Computed values

Task: estimate the DFT-PBE result for Ga4C (R-3m).
Answer: cell volume V (hexagonal axes, Z = 9) 893.1 Å³ and volume per atom 19.85 Å³

Q: What does rSCAN give for InPd (P6_3/mmc)?
A: The cell volume V (4 atoms) is 81.29 Å³ and the volume per atom is 20.32 Å³.

Task: estimate the DFT (r2SCAN) result for Hg2BiF5 (P2_1/m).
Answer: cell volume V (16 atoms) 281.4 Å³ and volume per atom 17.59 Å³

Task: estimate the vdW-DF-cx result for cubic NbBaO3.
Answer: cell volume V (Z = 1) 68.55 Å³ and volume per atom 13.71 Å³

Task: estimate the hybrid DFT (HSE06) result for ZrRb2Br3Cl3 (Fmm2).
Answer: cell volume V 1213 Å³ and number of atoms in the cell 36

Q: What does r2SCAN+SOC give for Al3InLa (I4mm)?
A: The cell volume V is 226.9 Å³ and the number of formula units Z is 2.

Task: estimate the AM05 result for GaCuTeS (Cc).
Answer: cell volume V (Z = 4) 357.0 Å³

Task: estimate the hybrid DFT (HSE06) result for Zn3Hg2SSe4 (R3m).
Answer: cell volume V (hexagonal axes) 747.0 Å³ and number of formula units Z 3

Q: What does DFT (r2SCAN) give for Tc3Fe2Si3 (P63/mcm)?
A: The cell volume V (16 atoms) is 197.3 Å³.

Q: What does EAM (force field) give for TaMo3 (I4/mmm)?
A: The cell volume V is 128.7 Å³ and the number of atoms in the cell is 8.

Q: What does DFT (r2SCAN) give for Zr4Fe4Si7 (I4/mmm)?
A: The cell volume V (Z = 4) is 860.4 Å³.

Q: What does BEEF-vdW give for ZrSi2 (P2_1/m)?
A: The cell volume V is 100.4 Å³ and the number of atoms in the cell is 6.

Q: What does hybrid DFT (HSE06) give for Ga5Li3N6 (R3m)?
A: The cell volume V (hexagonal axes, Z = 6) is 878.6 Å³.

Task: estimate the r2SCAN+U result for ZnNi3O8Se2 (R-3m).
Answer: cell volume V (hexagonal axes, 42 atoms) 504.8 Å³ and volume per atom 12.02 Å³

Q: What does HISS+SOC give for HgCu2SiSe4 (I-42m)?
A: The cell volume V (16 atoms) is 358.9 Å³ and the volume per atom is 22.43 Å³.

Q: What does DFT (r2SCAN) give for Cd3P2O8 (P2_1/c)?
A: The cell volume V (26 atoms) is 347.1 Å³.

Task: estimate the DFT (r2SCAN) result for Ga5N2As3 (Imm2).
Answer: cell volume V (20 atoms) 349.2 Å³ and volume per atom 17.46 Å³

Task: estimate the r2SCAN+U result for RbMn3AlO8 (Cm).
Answer: cell volume V (26 atoms) 275.1 Å³

Task: estimate the r2SCAN+rVV10 result for C16H16N2O2S (P-1).
Answer: cell volume V 691.9 Å³, number of formula units Z 2 and volume per atom 9.350 Å³

Q: What does EAM (force field) give for AlCu2 (Cmcm)?
A: The cell volume V is 154.4 Å³ and the number of atoms in the cell is 12.

Q: What does DFT-PBEsol give for W2Zr2C3 (R-3m)?
A: The cell volume V (hexagonal axes, 21 atoms) is 260.7 Å³ and the volume per atom is 12.42 Å³.

Q: What does r2SCAN+D3 give for Ni13Nd3B2 (P6/mmm)?
A: The cell volume V (Z = 1) is 230.2 Å³.

Q: What does DFT-PBEsol give for In10N2As5PSb2 (Pm)?
A: The cell volume V (20 atoms) is 526.8 Å³.

Task: estimate the DFT (r2SCAN) result for BeGa2Si2O8 (I41/acd).
Answer: cell volume V 952.6 Å³ and number of atoms in the cell 104